{"formula": "Ba₄AgAuO₆", "sg": "Cmcm, no. 63", "xc": "r²SCAN", "strongest infrared line [cm-1]": 505, "strongest infrared line's intensity [km/mol]": 1076, "total infrared intensity [km/mol]": 6573, "highest polar longitudinal frequency [cm-1]": 607}